We ran r²SCAN+rVV10 on C24H28O11S2 in C2 and found that its gap slope with pressure is -50.2 meV/GPa, its calculated gap slope with log volume is 0.62 eV, its calculated least direct gap slope with log volume is 0.55 eV and its hydrostatic bulk modulus is 12.3 GPa.

We ran HSE06 on AuPtPd2 in P4/mmm and found that its density of states within about 0.2 eV of the Fermi level is 0.967 states/eV per atom and its mean Fermi velocity is 3.792 10⁵ m/s.

When a CdTe/HgxMg1−xTe (x = 0.125) heterostructure, strained to CdTe (001) is calculated with HSE06 + SOC, the electron barrier from the first layer into the second is 0.730 eV, the hole barrier from the first layer into the second is 0.459 eV, the calculated first layer's gap is 1.266 eV and the calculated second layer's gap is 2.456 eV.

We ran LDA on Al8LaZn3 in P3m1 (on the lattice of Mg3LaAl8) and found that its calculated band gap is 0.00 eV.

We ran HSE06 with r²SCAN's spin-orbit shift on a Ca(OH)2/PdSe2 van der Waals heterostructure and found that its calculated lower sheet's gap is 2.25 eV and its calculated upper sheet's gap is 5.13 eV.

We ran r²SCAN+U on Cr3AlFeMgO8 in P1 and found that its nearest neighbours (Al–O) is 1.92 Å, its nearest neighbours (Mg–O) is 1.95 Å, its nearest neighbours (Cr–O) is 1.98 Å and its nearest neighbours (Fe–O) is 1.99 Å.

When Sr2C2I in P-1 is calculated with r²SCAN+rVV10, the calculated band gap with spin-orbit coupling is 0.00 eV.

We ran r²SCAN+rVV10 on ZrCs2As2 in Ibam and found that its energy above hull is 0.0 meV/atom, its cohesive energy is 3.62 eV/atom and its density is 4.26 g/cm³.

We ran r2SCAN on Ga4Zn3RhLa2 in P-4m2 and found that its colour CIELAB (L*) is 81, its colour CIELAB (a*) is -1, its colour CIELAB (b*) is 6 and its colour CIELAB (C*) is 6.

When GaInSiF6 in P3m1 is calculated with r2SCAN, the largest clamped film e31f is 0.67 C/m² and the largest harvesting figure is 2.3 GPa.

We ran r2SCAN on Ti2Al2BaO8 in P-3 and found that its static dielectric constant is 7.7.

When ZrTlLiCl6 in P-31c is calculated with r²SCAN+rVV10, the mean electron effective mass is 2.00 m_e.